SevenNet-0 (machine-learned potential) predicts that MnNiP (P-62m) has a unit cell volume of 102.5 Å³ and a number of formula units Z of 3.
r²SCAN gives Ba4LaO5 (R-3m) a unit cell volume (hexagonal axes, 30 atoms) of 606.9 Å³.
GGA-PBEsol predicts that triclinic CuAg$_{3}$Bi$_{2}$O$_{8}$ (P-1, triclinic) has a unit cell volume of 178.0 Å³, a number of formula units Z of 1 and a volume per atom of 12.71 Å³.
r2SCAN+D4 gives HfMoO4(TeO3) (P-1) a unit cell volume of 324.8 Å³ and a number of formula units Z of 2.
rev-vdW-DF2 predicts that hexagonal WPF (P-6m2, hexagonal) has a unit cell volume (6 atoms) of 89.85 Å³ and a volume per atom of 14.97 Å³.
r²SCAN gives tetragonal Ta$_{2}$WNi (P4/mmm, tetragonal) a unit cell volume (4 atoms) of 62.47 Å³ and a volume per atom of 15.62 Å³.
r2SCAN+rVV10 predicts that orthorhombic Cs$_{2}$MnTe$_{2}$ (Ibam, orthorhombic) has a unit cell volume of 855.4 Å³, a number of formula units Z of 4 and a volume per atom of 42.77 Å³.
B3LYP predicts that LuIr2 (Fd-3m) has a unit cell volume of 431.3 Å³ and a number of atoms in the cell of 24.
optB86b-vdW gives tetragonal Na$_{2}$Ti$_{2}$Sb$_{2}$O (I4/mmm, tetragonal) a unit cell volume of 282.0 Å³ and a number of atoms in the cell of 14.
r²SCAN predicts that cubic HoPtSb (F-43m, cubic) has a unit cell volume of 280.8 Å³ and a number of formula units Z of 4.
r²SCAN predicts that orthorhombic LaRh$_{3}$O$_{6}$ (Pnma, orthorhombic) has a unit cell volume of 944.8 Å³ and a number of atoms in the cell of 80.
r²SCAN gives CuSCN (Pbca) a unit cell volume of 513.6 Å³ and a number of atoms in the cell of 32.
GGA-PBEsol gives N1 Tl1 Zr2 (P6_3/mmc, No. 194) a unit cell volume of 137.9 Å³ and a number of atoms in the cell of 8.
GGA-PBEsol predicts that rhombohedral Mg$_{2}$CdHg$_{4}$S$_{7}$ (R3m, rhombohedral) has a unit cell volume (hexagonal axes) of 1027 Å³, a number of formula units Z of 3 and a volume per atom of 24.44 Å³.
r²SCAN predicts that orthorhombic LaOsSi$_{3}$ (Fmm2, orthorhombic) has a unit cell volume (Z = 4) of 367.2 Å³.
r2SCAN+U+rVV10 predicts that tetragonal K$_{2}$MoBr$_{4}$ (P4/mmm, tetragonal) has a unit cell volume of 472.9 Å³ and a number of atoms in the cell of 14.
GGA-PBE predicts that Mo2F5 (C2/c) (remark: not the ground state) has a unit cell volume (Z = 4) of 455.8 Å³.
r²SCAN predicts that tetragonal Sr$_{2}$La$_{2}$Cu$_{3}$O$_{10}$ (I4/mmm, tetragonal) has a unit cell volume of 407.7 Å³ and a number of formula units Z of 2.
r²SCAN gives orthorhombic Ta$_{3}$Rh$_{2}$IrSn$_{3}$ (Imm2, orthorhombic) a unit cell volume of 352.1 Å³, a number of atoms in the cell of 18 and a volume per atom of 19.56 Å³.
HSE06 predicts that MnGeO4 (I41md) has a unit cell volume (24 atoms) of 220.8 Å³.
PBE+D3(BJ) predicts that LiTi3S6 (P-3m1) has a unit cell volume (Z = 1) of 168.0 Å³.
r²SCAN predicts that triclinic CaUO$_{2}$(SeO$_{3}$)$_{2}$ (P-1, triclinic) has a unit cell volume (Z = 2) of 368.6 Å³.
r²SCAN predicts that trigonal AuSnAs (P3m1, trigonal) has a unit cell volume (Z = 1) of 65.25 Å³ and a volume per atom of 21.75 Å³.
PET-OMat-S (machine-learned potential) gives orthorhombic VWN$_{2}$ (Pmm2, orthorhombic) a unit cell volume of 38.15 Å³ and a number of formula units Z of 1.
r²SCAN predicts that Cd2SnSe3S (Cm) has a unit cell volume of 408.8 Å³, a number of atoms in the cell of 14 and a volume per atom of 29.20 Å³.
BEEF-vdW predicts that TiCoGa4Ge (P4/mmm) has a unit cell volume (7 atoms) of 111.7 Å³ and a volume per atom of 15.96 Å³.
r²SCAN gives cubic Ba$_{3}$WO$_{6}$ (tribarium tungstate) (Fm-3m, cubic) a unit cell volume (Z = 4) of 695.4 Å³.
HSE06 gives beta-tricalcium dinitride a unit cell volume (hexagonal axes) of 542.6 Å³, a number of atoms in the cell of 30 and a volume per atom of 18.09 Å³.
r2SCAN+rVV10 gives tetragonal Li$_{4}$LaAsI$_{4}$ (I4/mmm, tetragonal) a unit cell volume of 620.4 Å³, a number of atoms in the cell of 20 and a volume per atom of 31.02 Å³.
r2SCAN+rVV10 predicts that tetragonal Hf$_{2}$Cd (I4/mmm, tetragonal) has a unit cell volume of 127.6 Å³ and a number of formula units Z of 2.
r2SCAN+rVV10 predicts that monoclinic RuSF$_{2}$ (P2$_{1}$, monoclinic) has a unit cell volume (Z = 4) of 225.6 Å³ and a volume per atom of 14.10 Å³.
GGA-PBEsol gives orthorhombic PbNb$_{6}$O$_{16}$ (Amm2, orthorhombic) a unit cell volume (Z = 2) of 593.0 Å³ and a volume per atom of 12.89 Å³.